{"compound": "La2Ru2PbSi", "space_group": "P4mm", "method": "revTPSS", "electronic density of states near the Fermi level (within about 0.2 eV) [states/eV per atom]": 0.861}
{"compound": "Dy1 O6 Ru1 Sr2", "space_group": "P2_1/c", "system": "at 600 K", "method": "DFT (r2SCAN)", "phonon thermal conductivity along the a axis [W/m-K]": 1.7, "phonon thermal conductivity along b [W/m-K]": 1.7, "lattice part of the thermal conductivity along c [W/m-K]": 1.8}